Simulation summary

| Compound | Symmetry | System | Functional | Remark | Result |
|---|---|---|---|---|---|
| Ca3PtAl3Ge2 | P-62m | - | r2SCAN meta-GGA | - | resistivity × MFP, worst axis 31.4 ×10⁻¹⁶ Ω m² |
| melt-quenched amorphous Ti0.88Ta0.12O2.06 | - | - | r2SCAN+rVV10 | a learned potential made the glass | harmonic vibrational heat capacity per unit mass at 100 K 0.207 kJ/(kg K); harmonic vibrational heat capacity per unit mass at 150 K 0.334 kJ/(kg K); harmonic vibrational heat capacity per unit mass at 200 K 0.437 kJ/(kg K); harmonic vibrational heat capacity per unit mass at 250 K 0.515 kJ/(kg K); harmonic vibrational heat capacity per unit mass at 300 K 0.572 kJ/(kg K); harmonic vibrational heat capacity per unit mass at 400 K 0.647 kJ/(kg K) |
| melt-quenched amorphous Al0.8Mg0.15Si0.05O1.45 | - | - | r2SCAN+rVV10 | a learned potential made the glass | ρ 3.070 g/cc; Young's modulus E 144.821 GPa; avg. CN of cations 4.533; bond length averaged over all bonds 1.832 angstrom; energy of formation from the elements -3.180 eV atom⁻¹ |
| Hf2VTiN4 | Pmm2 | lattice fixed to that of Hf2ZrTiN4 | mBEEF | doubtful | calculated band gap E_g 0.00 eV |
| CaIn2F6 | C2/c | - | r2SCAN meta-GGA | - | ⟨V_Bader⟩(Ca) 11.3 Å³; ⟨V_Bader⟩(In) 17.4 Å³; ⟨V_Bader⟩(F) 13.7 Å³ |
| a-Fe0.3Co0.27Cr0.27Nb0.16 | - | - | r2SCAN meta-GGA | a learned potential made the glass; some cells are partly ordered; this method failed its lab check | phononic thermal conductivity k_ph at 300 K 0.82 W/mK |
| NaLiPbO3 | C2/m | - | r2SCAN meta-GGA | - | lead 6s occupation number per atom 0.9; occupied Pb 6s band center relative to the valence band maximum -6.35 eV; lead 6p occupation number per atom 0.9; occupied Pb 6p band center relative to the valence band maximum -2.80 eV; oxygen 2p occupation number per atom 5.0; occupied O 2p band center relative to the valence band maximum -1.34 eV |
| CuGa2AsSe2 | I-4m2 | Ga antisite on the Cu site (Ga_Cu) | r2SCAN with HSE06 band edges | - | trap level E_t − E_v (2+/1+) 0.85 eV; trap depth E_c − E_t (2+/1+) 0.03 eV; trap level E_t − E_v (1+/0) 0.88 eV; trap depth E_c − E_t (1+/0) 0.01 eV |
| InAl2GaAs2Sb2 | Pm | (010)-plane biaxial strain: +1.5%, cell clamped out of plane | r2SCAN meta-GGA | - | lowest Γ-point phonon frequency excluding acoustic modes (imaginary reported as negative) 46.85 cm⁻¹ |
| ZrGe2O6 | P42/mnm | - | HSE06 hybrid DFT | - | calculated band gap E_g 4.45 eV |
| FeSbO4 | Cmmm | - | HSE06 hybrid DFT | - | size of the largest magnetic moment inside any iron atomic sphere 4.08 μ_B |
| double perovskite Sr2NiReO6 | - | - | r2SCAN+U | - | spectral reflectance R(λ) at 450 nm 19 %; spectral reflectance R(λ) at 550 nm 18 %; spectral reflectance R(λ) at 633 nm 16 %; spectral reflectance R(λ) at 650 nm 15 % |
| Ag3In2 | Fddd | - | r2SCAN meta-GGA | - | mass density 9.124 g/cc; mean distance to the closest neighbouring atom 2.855 angstrom; unit-cell edge length a 3.146 angstrom; b-axis length 9.857 angstrom; c lattice constant 25.97 angstrom; avg. NN distance at the Ag site (8 neighbors) 2.950 angstrom |
| Ag2BeSiO4 | Pca21 | - | r2SCAN meta-GGA | - | m*_h,∥c 2.5 mₑ; hole mass along the a-axis 3.2 mₑ; hole mass along the b-axis 3.7 mₑ |
| Li4SnSiS6 | P1 | uniaxially strained by +1.5% along [100] | r2SCANh | - | lowest photon energy hν with α ≥ 10 μm⁻¹ 3.833 eV; optical reflectivity at a wavelength of 589 nm 13.87 %; index of refraction at 589 nm 2.187; k at 589 nm 0.000; index of refraction at 193 nm 2.616; k at 193 nm 1.145 |
| SnGeSi | C2/m | - | r2SCAN meta-GGA | - | minimum first-shell coordination distance d_min of Sn 2.606 angstrom; longest center-to-vertex distance in the Sn coordination polyhedron 2.818 angstrom |